Ag₂CuF₆ (space group P2₁/c, monoclinic); PBE0; magnetic moment: 0.00 μB per formula unit
Ir₅ScZn₄ (space group C2/m, monoclinic); r²SCAN; total magnetic moment: 0.00 μB per formula unit